We ran DFT-LDA on rhombohedral CaAl₂As₂ [R3̄m, No. 166] (+3.6% shear strain between [1-100] and [11-20]) and found that its ΔE vs. the undeformed cell is 4.632 meV/atom and its shear stress τ is 1.835 GPa. We ran SevenNet-l3i5 (machine-learned potential) on LaPt4CuGa2 [C2/m] (+0.75% biaxial strain in the (001) plane) and found that its ΔE vs. the undeformed cell is 1.234 meV/atom and its average of the two in-plane principal stresses (tension taken as positive) is 1.475 GPa. When trigonal AlSiCN [P3m1, No. 156] (-3% biaxial strain in the (11-20) plane) is calculated with DFT-LDA, the ΔE vs. the undeformed cell is 28.47 meV/atom and the average of the two in-plane principal stresses (tension taken as positive) is -15.02 GPa. When zinc blende AlAs (+2.4% shear strain between [001] and [110]) is calculated with GFN1-xTB (tight binding), the ΔE vs. the undeformed cell is 1.470 meV/atom and the shear stress τ is 0.909 GPa. When ilmenite-type ZnSnO3 [R-3] (+3% biaxial strain in the (0001) plane) is calculated with rigid-ion Morse (force field), the ΔE vs. the undeformed cell is 20.93 meV/atom and the average of the two in-plane principal stresses (tension taken as positive) is 9.566 GPa. We ran DFT (PBEsol) on trigonal Si₆GeC₅ [P31m, No. 157] (+4.5% shear strain between [1-100] and [0001]) and found that its ΔE vs. the undeformed cell is 8.488 meV/atom and its shear stress τ is 5.144 GPa. We ran GFN1-xTB (tight binding) on cooperite (PtS) (+1.5% shear strain between [001] and [100]) (remark: doubtful: it relaxed to a cell whose proportions differ from the given one's by over 8%) and found that its ΔE vs. the undeformed cell is 0.234 meV/atom and its shear stress τ is 0.268 GPa.